First-principles data

formula; symmetry; case; experiment; method; 300 K lattice-scattering resistivity in the basal plane [μΩ cm]; e-ph resistivity at 300 K (I ∥ c) [μΩ cm]; λe-ph; electronic mean free path at T = 300 K [nm]
Sc3LiIn3Si2; P-62m, #189; with the lattice vectors of Sc3CuIn3Si2; -; r2SCAN; 34.27; 40.42; 0.347; 6.427
HfMoGa; I4mm, #107; -; -; r2SCAN; 100.3; 50.49; 0.598; 2.027
La2AgAl7; P-4m2, #115; -; -; r2SCAN; 46.56; 62.54; 0.234; 8.647
TiMoSi4; P4/mmm, #123; -; -; PBEsol; 18.50; 27.49; 0.388; 8.676
SrRu2Ge2; I4/mmm, #139; -; -; r2SCAN; 26.02; 32.85; 0.216; 10.41
ZnCu; P-6m2; -; "ZnCu (Pm-3m): resistivity 5 μΩ cm; ZnCu (Pm-3m): resistivity 6 μΩ cm (298 K)"; r2SCAN; 4.690; 3.487; 0.301; 19.49
ZnLaPtAu; R3m, #160; with the lattice vectors of MgLaPtAu; -; PBEsol; 16.47; 37.38; 0.387; 8.007
Hf2TiNbGe2; P-4m2, #115; -; -; r2SCAN; 25.96; 39.79; 0.345; 5.628
TiCuSiP; P4/nmm, #129; with the lattice vectors of ZrCuSiP; -; PBEsol; 25.75; 63.45; 0.239; 8.837
ordered AgAl0.5In0.5; R3m, #160; -; -; r2SCAN; 7.475; 10.14; 0.434; 13.10
Ba2Sr2Ag; P4/mmm, #123; -; -; r2SCAN; 46.45; 49.04; 0.227; 7.728
Mg2Hf4CN; P-3m1, #164; with the lattice vectors of Mg2Ti4CN; -; r2SCAN; 18.99; 37.70; 0.296; 6.989